Calculated properties

At the DFT (r2SCAN) level, La3ScAl8 [R3m] shows a unit cell volume (hexagonal axes) of 768.2 Å³ and a number of atoms in the cell of 36. At the optB88-vdW level, cubic Ba2RuTlO6 [Fm-3m] (remark: not the ground state) shows a unit cell volume of 600.7 Å³ and a number of formula units Z of 4. At the DFT (LDA) level, cubic lithium tantalate [Pm-3m] shows a volume of the conventional unit cell of 59.81 Å³, a number of atoms in the cell of 5 and a volume per atom of 11.96 Å³. At the DFT (r2SCAN) level, rhombohedral InGa3As3Bi [R3m] shows a unit cell volume (hexagonal axes) of 631.7 Å³ and a number of atoms in the cell of 24. At the MS-PBEl level, tetragonal Ti2CoH2 [I4/mmm] shows a volume of the conventional unit cell (10 atoms) of 96.90 Å³. According to PBE+D3(BJ), monoclinic In2Sb2SeTe5 [Pm] has a volume of the conventional unit cell of 299.5 Å³ and a number of formula units Z of 1. At the r2SCAN+U level, triclinic MnTi7F24 [P-1] shows a volume of the conventional unit cell (Z = 1) of 450.2 Å³. At the EAM (force field) level, rhombohedral CuAl4 [R-3m] shows a conventional cell volume (hexagonal axes) of 236.2 Å³ and a number of formula units Z of 3.